DFT results

r2SCAN+rVV10 gives Li2AgAuI4 (I-42m) an energy above hull of 71 meV/atom, a cohesive energy of 2.70 eV/atom, a density of 5.24 g/cm³ and a formation energy with spin-orbit coupling of -0.670 eV/atom.